Calculated properties

compound; symmetry; system; functional; remark; result; experiment
In₆Ba₄O₁₃; Iba2, orthorhombic; -; r²SCAN; -; "root-mean-square displacement of oxygen atoms along a at 298 K 0.104 Å; root mean square displacement (RMSD) of O along the crystallographic b axis at 298 K 0.098 Å; square root of the c-axis mean-square displacement (MSD) of O at 298 K 0.100 Å"; -
Lu6Ge4O17; P2/c; interstitial H; r²SCAN with HSE06 band edges; -; "charge-state transition level (+1/-1) referenced to the VBM 3.69 eV; charge-state transition level (+1/-1) under the CBM 1.69 eV"; -
Cd4ZnS5; R3m; -; r²SCAN+U, scaled to measurement; -; Mn²⁺ emission energy (r2SCAN+U) 2.25 eV; -
Co(0001) bonded to Sn-terminated CaSnO₃(010); -; -; r²SCAN+rVV10; this method failed a lab check: a work of adhesion's change between two substrates; "separation work 2.05 J m-2; work of adhesion (capped at twice the metal surface energy) 2.05 J m-2; angle of contact 101 deg"; -
PtPdRhW; P4mm, tetragonal; -; r²SCAN; -; mean atomic volume 14.9 Å^3/atom; -
TiZr₂Pb₃O₉; Cm, monoclinic; p-type carriers; HSE06+SOC; -; maximum power factor divided by relaxation time at 600 K with a Seebeck coefficient magnitude of at least 100 μV/K 19 ×10¹⁰ W/(m K² s); -
orthorhombic yttrium barium copper oxide; -; -; HSEsol, Reuss's bound, as under hydrostatic pressure; -; bulk modulus B 125 GPa; bulk modulus = 103 GPa (oxygen-deficient O7-δ, high-pressure X-ray diffraction)
KPtCl6; C2/c; -; r²SCAN+rVV10; -; "Drude plasma energy ħΩ_p 0.98 eV; root mean square (RMS) electron velocity on the Fermi surface 1.30 ×10⁵ m/s; ρ_0 × λ 74.3 ×10⁻¹⁶ Ω m²; smallest principal plasma frequency 0.67 eV; maximum plasma frequency 1.18 eV; product of resistivity and electron mean free path along the most favourable axis 58.0 ×10⁻¹⁶ Ω m²"; -
ScBi₃O₆; R3̄, rhombohedral; missing O atom (v_O), site 18f at 0.05 0.2 0.39; r²SCAN with HSE06 band edges; further charges may be stable; luminescence band width at 300 K for capture of a hole by the defect with charge 0 0.49 eV; -
Au₃Ag₅Si₂; Pmma, orthorhombic; -; r²SCAN; -; mean atomic volume 18.0 Å^3/atom; -
Al₅Pd₂; C2/c, monoclinic; -; r²SCAN; -; "4d orbital population per Pd atom (occupied states) 9.3; mean energy of the filled palladium 4d states measured from the Fermi level -4.66 eV; 3p orbital population per Al atom (occupied states) 2.2; mean energy of the filled aluminum 3p states measured from the Fermi level -4.25 eV"; -
Fe₃V₂Ge₂; R3m, rhombohedral; -; r²SCAN; -; "hull distance 86 meV per atom; cohesive energy per atom 4.59 eV per atom; volumetric mass density 7.99 g cm⁻³"; -
Ni₃PdSi₄; Amm2, orthorhombic; -; PBEsol; -; E_form -0.53 eV per atom; -
UYLi₂F₈; I4̄, tetragonal; -; r²SCAN+U; -; separation of the two highest valence bands in the VBM spin channel 0.00 eV; -
LaY2Cd; P4/mmm; -; rev-vdW-DF2; -; E_form -0.18 eV per atom; -
VNb₂Te₄Se₂; P3m1, trigonal; -; r²SCAN+rVV10; -; "nearest-neighbour V–Se distance 2.57 Å; nearest-neighbour Nb–Te distance 2.79 Å"; -
TaPdPt4; C2/m; -; r²SCAN; -; "dip position in the reflection spectrum 480 nm; R_min at the reflectivity dip 56 %"; -
RuCrO₄; Cmmm, orthorhombic; -; r²SCAN+U; -; "dip position in the reflection spectrum 480 nm; R_min at the reflectivity dip 20 %"; -
PtMo₃Nb₄; Pmmm, orthorhombic; +4.5% biaxial strain in the (001) plane; MACE-MPA-0 (machine-learned potential); -; mean atomic volume 17.6 Å^3/atom; -
praseodymium indate (PrInO₃); Pnma, orthorhombic; Sn atom occupying an In lattice site (Sn_In); HSE06; "further charges may be stable; 4f levels left out"; "charge-state transition level (+1/0) referenced to the VBM 4.19 eV; charge-state transition level (+1/0) under the CBM 0.01 eV"; -
RhSb3; Im-3; holes; HSE06+SOC; -; "largest ratio of power factor to scattering time at 300 K 0.63 ×10¹⁰ W/(m K² s); largest ratio of power factor to scattering time at 600 K 2.4 ×10¹⁰ W/(m K² s); largest ratio of power factor to scattering time at 900 K 5.4 ×10¹⁰ W/(m K² s)"; -
Pd₃RhSi₄; Pm, monoclinic; -; r²SCAN; -; "4d orbital population per Rh atom (occupied states) 8.4; mean energy of the filled rhodium 4d states measured from the Fermi level -3.61 eV; 4d orbital population per Pd atom (occupied states) 9.2; mean energy of the filled palladium 4d states measured from the Fermi level -4.56 eV; 3p orbital population per Si atom (occupied states) 2.7; mean energy of the filled silicon 3p states measured from the Fermi level -4.42 eV"; -
NiNa₂P₂; Cmcm, orthorhombic; -; r²SCAN; -; magnetic moment per atom 0.00 μB/atom; -
ThSiBr; P3̄m1, trigonal; -; r²SCAN+rVV10; -; electronic density of states N(E_F) with SO coupling 0.26 per eV per atom; -